| formula | functional | p-type doping limit above the VBM [eV] | upper limit of the Fermi level under n-type doping, measured down from the CBM [eV] |
|---|---|---|---|
| orthorhombic zinc monoantimonide | the study of doping limits (r2SCAN, against HSE06's band edges) | -0.58 | 0.11 |